DFT results

Au3 Ca1 Fe4 O12 (#204) (double counting: following, kelvin: 600) was studied in PBEsol+DMFT at 600 K, paramagnetic, where its DMFT bandgap Eg in the PM phase equals 0.0 eV, its largest dynamically screened local magnetic moment along a single axis in the paramagnetic phase (DMFT) equals 4.5 μ_B and its largest DMFT instantaneous on-site magnetic moment (z component) equals 4.53 μ_B.
Ti2OTe2 (I4/mmm) (double counting: fixed, kelvin: 600) was studied in PBEsol+DMFT at 600 K with a fixed double counting, paramagnetic, where its DMFT bandgap Eg in the PM phase equals 0.0 eV, its DMFT mass renormalization equals 1.5, its DMFT electronic specific heat coefficient per formula unit equals 12.3 mJ/(mol K²), its largest dynamically screened local magnetic moment along a single axis in the paramagnetic phase (DMFT) equals 0.3 μ_B and its largest DMFT instantaneous on-site magnetic moment (z component) equals 1.52 μ_B.